With r2SCAN, we obtain for ScIn$_3$S$_6$ in I4$_1$/amd a volume of 23.7 Å³ per atom.
With PBEsol, we obtain for chalcopyrite CuBS$_2$ (-1% uniaxial strain along [110]) a volume of 13.7 Å³ per atom.